r2SCAN+rVV10 run on LaAcO2Te (space group I4mm, no. 107) finished: bulk modulus = 71 GPa
DFT (r2SCAN) run on Ni-Ir compound Ni5Ir (space group C2/m, no. 12) finished: bulk modulus = 236 GPa
DFT (r2SCAN) run on Ag3Zn2Al (space group P4/mmm) finished: bulk modulus = 110 GPa
DFT (r2SCAN) run on La-Ni-Cu compound LaNi2Cu (space group R-3m, no. 166) finished: bulk modulus = 114 GPa